Calculated properties

Compound  Symmetry  Method  Mean free path at which the normalized cumulative κ_ph reaches 0.5 at 300 K in r²SCAN+U BTE calculations [nm]  Relative weight of four-phonon processes in the scattering of heat-conducting phonons at 300 K (r2SCAN+U Boltzmann transport) [%]
LiNbO3-type FeScO3  R3c  r²SCAN+U  45.7  4.7
Ag2CuFeO4  P2/m  r²SCAN+U  51.6  17.0